Simulation summary

DFT (r2SCAN) predicts that LiRh<sub>4</sub>In<sub>3</sub> (I4/mmm) has a resistivity times mean free path along worst axis of 13.7 ×10⁻¹⁶ Ω m².

DFT (r2SCAN) gives Y<sub>3</sub>Pt<sub>7</sub>Ag<sub>2</sub> (R-3m) a resistivity times mean free path along worst axis of 20.7 ×10⁻¹⁶ Ω m².